Formula	Symmetry	System	Method	Unpaired electrons (charge +2)	Unpaired electrons (charge +1)	Unpaired electrons (charge 0)	Unpaired electrons (charge -2)
LaSbO₄	#14	point defect Oᵢ	r²SCAN with HSE06 band edges	0.00	1	0.00	0.00